Simulation summary

ScCuIn$_2$ (space group Cmcm, no. 63), gap: HSE06, wavelength: 365, period: 100, width: 30, height: 150 / PBEsol, with independent particles / optical constant n of the film at a wavelength of 365 nm 2.58 / extinction coefficient κ of the film at a wavelength of 365 nm 3.38